{"compound": "ScCo2P2", "space_group": "I4/mmm", "method": "r2SCAN", "average volume per atom [Å³/atom]": 12.7}
{"compound": "La4S2TeSeH4", "space_group": "C2/m", "system": "+2.4% biaxial strain in the (001) plane", "method": "PET-MAD-S 1.6 (machine-learned potential)", "average volume per atom [Å³/atom]": 20.5}
{"compound": "Si39P2Se40S39", "space_group": "P1", "method": "vdW-DF3-opt2", "average volume per atom [Å³/atom]": 24.4}
{"compound": "HgZn4S5", "space_group": "I-4", "method": "r2SCAN", "average volume per atom [Å³/atom]": 20.7}
{"compound": "Zr4TaN4", "space_group": "I4/m", "method": "PBEsol", "average volume per atom [Å³/atom]": 12.7}
{"compound": "NbPdBi", "space_group": "I4/mmm", "method": "r2SCAN", "average volume per atom [Å³/atom]": 20.4}
{"compound": "K3Na2HgF9", "space_group": "P-3m1", "method": "r2SCAN", "average volume per atom [Å³/atom]": 16.3}
{"compound": "PaRhIn5", "space_group": "P4/mmm", "method": "r2SCAN", "average volume per atom [Å³/atom]": 23.1}
{"compound": "Cs2TlInI6", "space_group": "R-3", "method": "r²SCAN+rVV10", "average volume per atom [Å³/atom]": 45.7}
{"compound": "Pb4Cd3Te3Se4", "space_group": "Cm", "method": "r2SCAN", "average volume per atom [Å³/atom]": 29.3}
{"compound": "HfNb2Mo", "space_group": "Immm", "method": "r2SCAN", "average volume per atom [Å³/atom]": 18.2}
{"compound": "Nb2Ru3Pt3", "space_group": "Pmmm", "method": "r2SCAN", "average volume per atom [Å³/atom]": 14.9}